First-principles data

[DFT-r2SCAN] Sc8BiSb5 in I-4: density of electronic states at εF = 0.33 per eV per atom
[DFT-r2SCAN] Nb5Si3B in P63/mcm, neutral Si monovacancy (V_Si), Si-rich: formation energy of the unrelaxed defect = 3.63 eV
[r²SCAN+rVV10] Rb3BaMg2Cl9 in P-3m1: energy above hull (E_hull) = 67 meV per atom, E_coh per atom = 3.73 eV/atom, ρ_calc = 2.85 g/cm3
[DFT-r2SCAN] CaAgAu in Imm2: ε′(633 nm) = -11, imaginary permittivity ε″ at 633 nm = 19
[DFT-PBEsol] Mg2ZrTiO6 in R3, -1.2% biaxial strain in the (11-20) plane (remark: doubtful): reciprocal of the direction-averaged inverse hole effective mass = 2.599 m_e
[SevenNet-0 (machine-learned potential)] NiAlSn in I4mm: elastic stiffness c11 = 71.39 GPa, elastic stiffness c12 = 93.28 GPa, elastic stiffness c13 = 44.30 GPa, elastic stiffness c33 = 77.74 GPa, elastic stiffness c44 = -36.54 GPa
[r²SCAN, for the best-conducting or the mean polarisation] LaB2C2 in P4/mbm: lowest plasmon energy (best-conducting or mean polarization) = 1.54 eV
[DFT-r2SCAN] Rb3SO4F in P-43m: frequency of the lowest Γ-point optical mode (negative values denote imaginary frequencies) = -25.27 cm⁻¹
[DFT-r2SCAN] pentlandite Co8FeS8: Co 3d electron count per atom (filled states) = 7.9, normalized first moment of the occupied Co 3d projected density of states about EF = -2.05 eV, Fe 3d electron count per atom (filled states) = 6.9, normalized first moment of the occupied Fe 3d projected density of states about EF = -1.61 eV, S 3p electron count per atom (filled states) = 4.4, normalized first moment of the occupied S 3p projected density of states about EF = -5.53 eV
[DFT-r2SCAN] Y2MgNi4Sn3 in P-4m2: Y 4d partial density of states at the Fermi level per eV per Y atom = 0.85, Ni 3d partial density of states at the Fermi level per eV per Ni atom = 0.62, Sn 5s partial density of states at the Fermi level per eV per Sn atom = 0.035, Sn 5p partial density of states at the Fermi level per eV per Sn atom = 0.42
[r²SCAN+rVV10 with HSE06 band edges] I4/mmm Ba4Sb2O(001) on F-43m InP(100): valence band offset ΔEv (positive if lower in the substrate) = 0.71 eV, conduction band offset ΔEc (positive if lower in the substrate) = 0.29 eV
[r²SCAN+rVV10] C13H15NO5 in P-1: Vzz at the N nucleus = 3.09 ×10²¹ V/m², η of the EFG at N = 0.62, magnitude of e²qQ/h at the N site = 1.53 MHz, highest ν_NQR(N) = 1.38 MHz